Calculated properties

At the PBEsol+DMFT level, Mg3TiRh4 in R-3m shows a coefficient of the T-linear term in the electronic heat capacity of 8.984 mJ/(mol K²).